First-principles data

clinoenstatite (MgSiO3) (P21/c), (010) surface, ending in half a plane of O over MgO, from the bulk band edges | HSE | surface ionization potential (IP) 8.51 eV
ZnBe2S3 (Fdd2), (100) slab, terminated by S over ZnBe2S, from the bulk band edges | HSE | surface ionization potential (IP) 6.92 eV
Ca2FeO3Cl (P4/nmm), (102) slab, terminated by O over Fe, Ca, O and O, from the bulk band edges | HSE | surface ionization potential (IP) 5.41 eV
KOH·4H2O (P21/c), (11-1) slab, terminated by O over KH3, from the bulk band edges | r²SCAN+rVV10 | surface ionization potential (IP) 6.58 eV
Sr2LaCu2GaO7 (Ima2), (310) slab, terminated by Ga over O, from the bulk band edges | r²SCAN | surface ionization potential (IP) 4.17 eV
AgZn2GaSe4 (I-42m), (001) slab, terminated by half a plane of Zn over 2 Se, from the bulk band edges | HSE | surface ionization potential (IP) 5.87 eV
Cu3NbTe3Se (R3m), (11-20) slab, terminated by half a plane of Cu2Te2 over CuNbTeSe, from the bulk band edges | HSE | surface ionization potential (IP) 4.77 eV
InAlO3 (P63/mmc), (10-10) slab, terminated by AlO2 over In2O2, from the bulk band edges | r²SCAN | surface ionization potential (IP) 6.24 eV
SRO (SrRuO3) (C2/m), (31-2) slab, terminated by SrRuO3 over SrRuO3, from the bulk band edges | HSE | surface ionization potential (IP) 4.57 eV
copper chromium selenophosphate (CuCrP2Se6) (C2), (001) slab | r²SCAN | surface ionization potential (IP) 5.23 eV
AgAl3As2Se2 (P-4m2), (114) slab, terminated by AgAl3As2Se2 over AgAl3As2Se2, from the bulk band edges | HSE | surface ionization potential (IP) 5.77 eV
AgHg2BSe4 (I-42m), (001) surface | r²SCAN+rVV10 | surface ionization potential (IP) 5.07 eV
copper hydroxyfluoride (Cu(OH)F) (P21/c), (010) slab, terminated by OH over CuF, from the bulk band edges | HSE | surface ionization potential (IP) 7.72 eV
potassium cyanide (KCN) (Pmmn), (101) slab, terminated by CN over K, from the bulk band edges | r²SCAN | surface ionization potential (IP) 6.55 eV
cobalt tetraborate (CoB4O7) (Cmcm), (110) slab, terminated by BO over 3 O, from the bulk band edges | r²SCAN+U | surface ionization potential (IP) 7.06 eV
WSb2S (C2/m), (110) slab, 12.5 Å thick film | N12 | surface ionization potential (IP) 4.23 eV
Ta2NbO7F (Cmmm), (110) slab, terminated by half a plane of F over O, from the bulk band edges | HSE | surface ionization potential (IP) 8.60 eV
Cu2SiSe2S (Cmc21), (110) surface, ending in SiSeS over Cu, from the bulk band edges | r²SCAN | surface ionization potential (IP) 5.17 eV
GaTi2V2Se8 (Imm2), (001) slab, terminated by 2 Se over 2 Se and 2 Ti, from the bulk band edges | HSE | surface ionization potential (IP) 5.81 eV
HgMgTe2 (R3m), (11-20) slab, 6.9 Å thick film | GGA-PBEsol | surface ionization potential (IP) 5.26 eV
Mg2SiO4 (Fd-3m), (100) surface | r²SCAN | surface ionization potential (IP) 7.74 eV
Ba3PtS2 (Immm), (001) surface, ending in half a plane of BaPt over BaS, from the bulk band edges | r²SCAN+rVV10 | surface ionization potential (IP) 4.34 eV
Cd2Sn2As3P (C2), (100) slab, terminated by half a plane of As over CdSn, from the bulk band edges | HSE | surface ionization potential (IP) 5.23 eV
La3NOS2 (C2/m), (100) slab, 7.8 Å thick film | HSE | surface ionization potential (IP) 4.38 eV
zinc metasilicate ilmenite, (11-23) slab, terminated by Zn over 2 O, from the bulk band edges | r²SCAN | surface ionization potential (IP) 6.94 eV
RaVS3 (Cmc21), (110) surface | r²SCAN | surface ionization potential (IP) 3.76 eV
Ho2CCl2 (R-3m), (0001) slab | r²SCAN+rVV10 (remark: 4f levels left out) | surface ionization potential (IP) 5.97 eV
CdZnSe2 (P3m1), (10-12) surface, ending in half a plane of Zn over CdSe, from the bulk band edges | HSE | surface ionization potential (IP) 6.06 eV
CsSbClF3 (I-42m), (100) slab, terminated by 2 F over Sb2Cl, half a plane of F, half a plane of F and Cs4Cl2, from the bulk band edges | r²SCAN | surface ionization potential (IP) 7.58 eV
CuHgSI (Pna21), (010) slab, 4.2 Å thick film | HISS | surface ionization potential (IP) 6.58 eV
monoclinic Dy2O3 (C2/m), (100) surface, ending in half a plane of O over DyO, from the bulk band edges | HSE (remark: 4f levels left out) | surface ionization potential (IP) 7.26 eV
iron trialuminide (FeAl3) (P42/mnm), (111) slab, terminated by half a plane of Al over Al, from the bulk band edges | HSE | surface ionization potential (IP) 4.59 eV